Computed values

When Zr₆GeBi₂ in P-62m (P-62m order with 50% unlike pairs) is calculated with MACE-MPA-0 (machine-learned potential), the V/N is 22.6 Å³ per atom.
When Mn on Sb's site in NaBa4Sb3O12 in Im-3m (in the growth that favours it most) is calculated with r2SCAN with HSE06 band edges, the formation energy E_f of the defect with charge +2 for a Fermi level at the top of the valence band is 0.20 eV and the formation energy E_f of the defect with charge -2 for a Fermi level at the top of the valence band is 5.70 eV.
We ran r2SCAN+rVV10 with HSE06 band edges on AlSb (110)/Sr₃BiN (110) and found that its ΔEc (AlSb relative to Sr₃BiN) is 0.42 eV.
We ran r2SCAN+rVV10 on Sr4As2O in I4/mmm and found that its pressure coefficient dω/dp of the highest optical phonon is 13.0 cm-1/GPa, its Grüneisen constant of the highest-frequency vibration is 1.87, its minimum of −∂ln ωi/∂ln V over modes with ωi ≥ 50 cm-1 is -0.18 and its B0 is 53 GPa.
We ran an optimally tuned hybrid (PBE-based, with a spin-orbit correction) on CuAlSiSe₄ in I-4 and found that its calculated lowest direct band gap minus fundamental band gap from the optimally tuned hybrid is 0.00 eV.
We ran HSE06 + spin-orbit coupling on holes in LiCaMgSiN₃ in C2/m and found that its thermoelectric power (TEP) at 900 K with doping of 1e+18 per cubic centimetre is 705 μV/K, its thermoelectric power (TEP) at 900 K with doping of 1e+19 per cubic centimetre is 507 μV/K, its thermoelectric power (TEP) at 900 K with doping of 1e+20 per cubic centimetre is 312 μV/K and its thermoelectric power (TEP) at 900 K with doping of 1e+21 per cubic centimetre is 139 μV/K.
We ran r²SCAN on SrIr₂Sn₂ in I4/mmm and found that its Ir–Ir nearest-neighbor distance is 2.47 Å, its closest Ir–Sn contact distance is 2.71 Å and its closest Sr–Ir contact distance is 3.43 Å.
We ran HSE06 + spin-orbit coupling on Zn0.3125Cd0.6875Se/Zn0.25Mg0.75Se0.5Te0.5 on InP(001) and found that its ΔEc (Zn₀.₂₅Mg₀.₇₅Se₀.₅Te₀.₅ relative to Zn₀.₃₁₂₅Cd₀.₆₈₇₅Se) is 1.13 eV, its ΔEv (Zn₀.₃₁₂₅Cd₀.₆₈₇₅Se relative to Zn₀.₂₅Mg₀.₇₅Se₀.₅Te₀.₅) is -0.240 eV, its calculated Eg(Zn₀.₃₁₂₅Cd₀.₆₈₇₅Se) is 1.56 eV and its calculated Eg(Zn₀.₂₅Mg₀.₇₅Se₀.₅Te₀.₅) is 2.44 eV.
We ran r2SCAN shifted to the HSE06 gap on AuIrSe2 in R-3m and found that its calculated offset of the absorption onset above the band gap is 0.61 eV, its optical absorption edge at 10 μm⁻¹ (direct transitions only) is 2.29 eV, its direct contribution to the absorption coefficient at 589 nm is 0.00 per μm and its ideal solar cell efficiency for a 0.5 μm thick absorber with direct absorption only is 12.9 %.
When BiInO₃ in Pna2₁ (+1.2% biaxial strain in the (001) plane) is calculated with SevenNet-l3i5 (machine-learned potential), the energy relative to the unstrained structure is 2.272 meV atom⁻¹ and the average in-plane normal stress (+ tensile, − compressive) is 2.087 GPa.
When the Ta₄WC₅(100) surface in C2/m (4.5 Å film) is calculated with r²SCAN (remark: doubtful), the mean density of states in a window of roughly ±0.2 eV centred on EF is 0.451 states/eV per atom.
We ran r²SCAN on MoPt₉Al₂ in P4/mmm and found that its magnetic moment is 0.00 Bohr magnetons per atom.
We ran r²SCAN on YScN₂ in R-3m and found that its averaged Y self-IFC is 243 N/m, its averaged Sc self-IFC is 191 N/m and its averaged N self-IFC is 164 N/m.
We ran HSE06 + spin-orbit coupling on conduction electrons in chalcopyrite ZnSnN₂ in I-42d and found that its thermoelectric power (TEP) at 300 K with doping of 1e+18 per cubic centimetre is -218 μV/K, its thermoelectric power (TEP) at 300 K with doping of 1e+19 per cubic centimetre is -74 μV/K and its thermoelectric power (TEP) at 300 K with doping of 1e+20 per cubic centimetre is -22 μV/K.
We ran N12-SX on Sc₂HfRh₂ in P-3m1 and found that its calculated band gap Eg is 0.00 eV.
We ran r²SCAN on w-AlN and found that its r2SCAN phonon thermal conductivity in the a direction at 300 K from Boltzmann transport theory is 341.58 W m-1 K-1, its κL along b at 300 K (r2SCAN, phonon BTE) is 341.58 W m-1 K-1, its lattice thermal conductivity κL in the c direction at 300 K from the phonon BTE with the r2SCAN functional is 308.51 W m-1 K-1, its thermal-conductivity-weighted median phonon mean free path at 300 K from r2SCAN BTE calculations is 261.6 nm, its lattice contribution to the thermal conductivity at 300 K (directional average, single isotope per element, r2SCAN + BTE) is 330.86 W m-1 K-1 and its four-phonon scattering fraction for heat-carrying modes at 300 K from the Boltzmann transport equation with r2SCAN is 2.0 %. Measurements on it find a thermal conductivity of 285 W/(m K) (hexagonal) and a thermal conductivity of 285 W/(m K) (300 K).